Sn2AsS (R-3m, #166) by LDA => unit cell volume (hexagonal axes, Z = 3) 273.0 Å³
LaYPd4Sn2 (P-6m2, #187) by r2SCAN => volume of the unit cell (8 atoms) 168.6 Å³
TaNb5AlSn (Pmm2, #25) by r2SCAN => unit cell volume 144.3 Å³, number of formula units Z 1
Cd2SeTe (P3m1, #156) by bond-order (force field) => cell volume V 490.8 Å³, number of formula units Z 4
HfNbMo2N4 (P3m1, #156) by PET-OMat-S (machine-learned potential) => unit cell volume 85.30 Å³, number of formula units Z 1
MoWSe6 (P4/n, #85) by r2SCAN => unit cell volume 477.7 Å³, number of atoms in the cell 16
P2S3 (Pmn2_1, #31) by r²SCAN+D3(BJ) => unit cell volume 247.0 Å³, number of formula units Z 2
Hf2Zr2Co4ZnCd (C2, #5) by BEEF-vdW => cell volume V (20 atoms) 329.6 Å³, volume per atom 16.48 Å³
TiCuAl2 (P4/mmm, #123) by EAM (force field) (remark: doubtful: it relaxed to a cell whose proportions differ from the given one's by over 8%) => unit-cell volume (4 atoms) 63.25 Å³, volume per atom 15.81 Å³
AlInGa6Te6S2 (Cm, #8) by rev-vdW-DF2 => cell volume (32 atoms) 931.3 Å³, volume per atom 29.10 Å³
CsPbCl3 (R-3c, #167) by SCAN+rVV10 => unit cell volume (hexagonal axes, Z = 6) 1043 Å³
cuprite (Cu2O) by PBEsol+SOC => cell volume 75.30 Å³, number of atoms in the cell 6
TiNb3N2 (Imm2) by PBEsol => unit-cell volume 156.9 Å³, number of atoms in the cell 12
TiSn2S6 (C2/m, #12) by PBE+D3(BJ) => unit-cell volume (18 atoms) 382.5 Å³
In5P2As3 (I-4m2, #119) by r2SCAN => cell volume 547.3 Å³, number of formula units Z 2, volume per atom 27.36 Å³
wurtzite CdS (P6_3mc, #186) by PBEsol => volume of the conventional unit cell 99.27 Å³, number of formula units Z 2
TiNbC (P3m1, #156) by r2SCAN => unit cell volume (Z = 1) 40.77 Å³, volume per atom 13.59 Å³
SrIr3Ge2 (P6/mmm) by r2SCAN => cell volume V 106.4 Å³, number of atoms in the cell 6, volume per atom 17.74 Å³
TaMoCN (P-6, #174) by PET-OMat-S (machine-learned potential) => volume of the unit cell (Z = 3) 136.7 Å³
BaZn2AsN (Cmcm) by r2SCAN => unit cell volume 381.8 Å³, number of formula units Z 4, volume per atom 19.09 Å³
NaBaScWO6 (F-43m, #216) by r2SCAN => volume of the unit cell (Z = 4) 525.4 Å³
Ag2ZnCl4 (I-42m) by PBEsol => unit cell volume 371.4 Å³, number of atoms in the cell 14
Cd2ZnSe3 (Cc) by r²SCAN+rVV10 => unit-cell volume (Z = 4) 629.3 Å³
LuIn (P4/mmm) by PET-MAD-S 1.6 (machine-learned potential) => cell volume 49.29 Å³, number of formula units Z 1
HoPdSn (Pnma, #62) by r2SCAN => cell volume V 260.3 Å³, number of formula units Z 4, volume per atom 21.69 Å³
La2AuZnAg2 (Cm) by r2SCAN => cell volume (Z = 4) 577.1 Å³, volume per atom 24.04 Å³
SnSi2Ge3 (Imm2, #44) by GFN1-xTB (tight binding) => unit cell volume (Z = 2) 293.2 Å³
NaLi2LaSb2 (P-3m1, #164) by rSCAN => unit cell volume (6 atoms) 148.0 Å³
chalcopyrite LiInTe2 (I-42d) by MS2 => unit cell volume (16 atoms) 530.2 Å³
vacancy-ordered double perovskite Rb2PtCl6 by MACE-MPA-0 (machine-learned potential) => conventional cell volume 1113 Å³, number of formula units Z 4
CsKAuP (P2_1/m, #11) by optB88-vdW => conventional cell volume (Z = 2) 251.3 Å³
MgZn3S2Se2 (R3m, #160) by HSE06 => unit cell volume (hexagonal axes) 534.1 Å³, number of formula units Z 3